DFT results

| compound | symmetry | case | method | remark | result |
|---|---|---|---|---|---|
| SrBiCuS3 | Pnma | - | r2SCAN meta-GGA | - | energy above hull 0.0 meV/atom; cohesive energy 3.87 eV/atom; density 5.62 g/cm³; formation energy with spin-orbit coupling -1.015 eV/atom |
| MgCdSnSe₂S | Cm | - | AM05 | doubtful: it includes the strain energy of another functional's geometry | energy of mixing from MgCdSnS3 and MgCdSnSe3 in the P3m1 structure 5.249 meV/atom |
| BaPdZn₂ | R-3m | - | HSE12s+SOC | - | density of states within about 0.2 eV of the Fermi level 0.564 states/eV per atom; mean Fermi velocity 5.476 10⁵ m/s; shear modulus (Hill average) 14.18 GPa; Young's modulus (Hill average) 38.55 GPa; elastic constant C11 94.13 GPa; elastic constant C12 46.74 GPa |
| tantalum arsenide (TaAs) | I4₁md | +0.5% uniaxial strain parallel to [001] | SevenNet-0+D3(BJ) (machine-learned potential) | - | lowest optical phonon at the zone centre (negative if imaginary) 83.94 cm⁻¹ |
| NaLi₂VBr₆ | R3 | - | HSE06 hybrid DFT | - | theoretical least direct gap 2.64 eV |
| SrNdH₅ | I4₁md | - | r2SCAN meta-GGA | - | electron mass (in the ab plane) 0.76 m_e; electron mass (along c) 0.86 m_e |
| La₂Zr₂O₇(110) (Fd-3m) with an YZn(110) (Pm-3m) overlayer | - | - | r²SCAN+rVV10 with HSE06 band edges | this method failed a lab check: a barrier's change between two metals on one substrate | electron barrier 1.24 eV; hole barrier 4.30 eV |
| Sc₂Hf₂N₃ | C2/m | - | r2SCAN meta-GGA | - | formation energy -1.79 eV/atom |